compound, symmetry, functional, result
Ca2NiSbO6, P-1, r²SCAN+U, electron DOS mass mde 6.5 m0; Nc at 300 K 4.1e+20 per cm³; energy separation to the next conduction band of the same spin 0.00 eV; energy of the opposite-spin conduction band minimum above the CBM 1.42 eV; valence-band hole effective mass 1.2 m0; hole DOS effective mass 0.95 m0
C6H18CaN2O7, C2/c, r²SCAN+rVV10, electron DOS mass mde 11 m0; Nc at 300 K 8.6e+20 per cm³; energy separation to the next conduction band 0.00 eV; valence-band hole effective mass 3.9 m0; hole DOS effective mass 7.5 m0; 300 K effective density of valence-band states NV 5.1e+20 per cm³
CsUCl4, C2/c, r²SCAN+U, electron DOS mass mde 2.8 m0; Nc at 300 K 1.2e+20 per cm³; energy separation to the next conduction band of the same spin 1.29 eV; energy of the opposite-spin conduction band minimum above the CBM 1.08 eV; valence-band hole effective mass 0.50 m0; hole DOS effective mass 2.0 m0
LiPr4CuO8, Cmmm, r2SCAN, electron DOS mass mde 5.6 m0; Nc at 300 K 3.3e+20 per cm³; energy separation to the next conduction band 3.57 eV; valence-band hole effective mass 2.1 m0; hole DOS effective mass 4.7 m0; 300 K effective density of valence-band states NV 2.5e+20 per cm³
hexagonal barium hydride, -, r2SCAN, electron DOS mass mde 1.1 m0; Nc at 300 K 3.1e+19 per cm³; energy separation to the next conduction band 0.00 eV; valence-band hole effective mass 0.42 m0; hole DOS effective mass 0.79 m0; 300 K effective density of valence-band states NV 1.8e+19 per cm³
C24H16F4N2O4, P-1, r²SCAN+rVV10, electron DOS mass mde 16 m0; Nc at 300 K 1.7e+21 per cm³; energy separation to the next conduction band 0.49 eV; valence-band hole effective mass 9.1 m0; hole DOS effective mass 9.0 m0; 300 K effective density of valence-band states NV 6.8e+20 per cm³
ZnCo2SbO6, P1, r²SCAN+U, electron DOS mass mde 7.1 m0; Nc at 300 K 4.7e+20 per cm³; energy separation to the next conduction band of the same spin 1.36 eV; valence-band hole effective mass 3.8 m0; hole DOS effective mass 3.8 m0; 300 K effective density of valence-band states NV 1.9e+20 per cm³
K2ZnSnO4, I-4, r2SCAN, electron DOS mass mde 0.40 m0; Nc at 300 K 6.3e+18 per cm³; energy separation to the next conduction band 4.18 eV; valence-band hole effective mass 2.0 m0; hole DOS effective mass 1.9 m0; 300 K effective density of valence-band states NV 6.8e+19 per cm³
Na2AgIrF8, P2/m, r2SCAN, electron DOS mass mde 17 m0; Nc at 300 K 1.7e+21 per cm³; energy separation to the next conduction band of the same spin 0.00 eV; hole DOS effective mass 21 m0; 300 K effective density of valence-band states NV 2.5e+21 per cm³; separation of the two highest valence bands in the VBM spin channel 0.09 eV
Fr2AgBr5, I4mm, r²SCAN+rVV10, electron DOS mass mde 6.7 m0; Nc at 300 K 4.4e+20 per cm³; energy separation to the next conduction band 3.59 eV; valence-band hole effective mass 2.2 m0; hole DOS effective mass 5.1 m0; 300 K effective density of valence-band states NV 2.9e+20 per cm³
CaV2(P2O7)2, P-1, r²SCAN+U, electron DOS mass mde 16 m0; Nc at 300 K 1.6e+21 per cm³; energy separation to the next conduction band of the same spin 0.22 eV; energy of the opposite-spin conduction band minimum above the CBM 1.29 eV; valence-band hole effective mass 13 m0; hole DOS effective mass 6.3 m0
PdIr2S4, Pnma, r2SCAN, electron DOS mass mde 1.6 m0; Nc at 300 K 5.1e+19 per cm³; energy separation to the next conduction band 0.02 eV; valence-band hole effective mass 2.3 m0; hole DOS effective mass 4.8 m0; 300 K effective density of valence-band states NV 2.6e+20 per cm³